DFT results

crystal  symmetry  case  theory  vacuum work function [eV]
Ca3PtZn3  C2/m  (20-1) surface, ending in Ca over Ca, Ca and Zn  r2SCAN  2.6
cubic Laves phase Rh2La(100) slab  -  terminated by La over 2 Rh  r2SCAN  2.9